Simulation summary

PtIn2 on 6H-SiC(0001) was studied in r2SCAN with HSE06 band edges (remark: this method failed its lab check), where its n-type Schottky barrier equals 1.25 eV and its p-type Schottky barrier equals 1.66 eV.